Task: estimate the DFT-PBEsol result for vacancy-ordered double perovskite potassium hexachlorotitanate.
Answer: cell volume 921.1 Å³ and number of atoms in the cell 36

Q: What does r2SCAN+rVV10 give for rhombohedral At1 La1 S1 (R$\bar{3}$m)?
A: The cell volume V (hexagonal axes, 18 atoms) is 653.4 Å³.

Q: What does HSE03 give for AgYTe2 (R3m)?
A: The conventional cell volume (hexagonal axes, Z = 3) is 450.1 Å³.

Task: estimate the DFT-PBEsol result for tetragonal Hf1 Mg1 N2 (I4$_1$/amd).
Answer: volume of the unit cell (16 atoms) 176.8 Å³

Q: What does HSE06+D3 give for monoclinic S3 Sb2 Sc2 Te3 (Pm)?
A: The conventional cell volume is 274.7 Å³, the number of formula units Z is 1 and the volume per atom is 27.47 Å³.

Task: estimate the DFT-PBEsol result for cubic Ru3 Si1 (Fm$\bar{3}$m).
Answer: volume of the conventional unit cell (16 atoms) 211.8 Å³

Task: estimate the GFN1-xTB (tight binding) result for zinc blende gallium phosphide (F$\bar{4}$3m).
Answer: unit cell volume 180.2 Å³, number of formula units Z 4 and volume per atom 22.53 Å³

Task: estimate the rev-vdW-DF2 result for trigonal F1 Ir1 Te1 (P3m1).
Answer: volume of the conventional unit cell 55.93 Å³ and number of atoms in the cell 3

Task: estimate the r2SCAN+D3(BJ) result for monoclinic Bi1 Sb3 Se1 Te5 (Cm).
Answer: volume of the conventional unit cell 649.4 Å³ and number of formula units Z 2

Task: estimate the r2SCAN+rVV10 result for rhombohedral Pb3 S1 Sn1 Te3 (R3m).
Answer: unit-cell volume (hexagonal axes) 754.3 Å³ and number of atoms in the cell 24

Q: What does PET-MAD-S 1.6 (machine-learned potential) give for orthorhombic Al3 In1 P2 Sb2 (Fmm2)?
A: The unit cell volume is 829.2 Å³, the number of formula units Z is 4 and the volume per atom is 25.91 Å³.

Q: What does DFT-PBE give for cubic Co7 Mg16 Sc6 (Fm$\bar{3}$m)?
A: The unit cell volume (116 atoms) is 2130 Å³ and the volume per atom is 18.36 Å³.